Computed values

DFT (r2SCAN) predicts that Ti6GaC4 in Cmcm has a shear modulus of 142 GPa, a Young's modulus E of 344 GPa, a Poisson's ratio σ of 0.21, a mass per unit volume of 5.11 g/cm3, a B of 197 GPa and a universal anisotropic index of 0.13.
DFT (r2SCAN) gives TiPt5Sb in P4/mmm a shear modulus of 59.1 GPa, a Young's modulus E of 161 GPa, a Poisson's ratio σ of 0.36, a mass per unit volume of 16 g/cm3, a B of 199 GPa and a universal anisotropic index of 0.86.
DFT (r2SCAN) predicts that Ti3Ir2Ga3 in P-62m has a shear modulus of 76.4 GPa, a Young's modulus E of 198 GPa, a Poisson's ratio σ of 0.30, a mass per unit volume of 9.73 g/cm3, a B of 163 GPa and a universal anisotropic index of 0.42.
r²SCAN+rVV10 gives CoGeSe in P21/c a shear modulus of 90 GPa and a Young's modulus E of 220 GPa.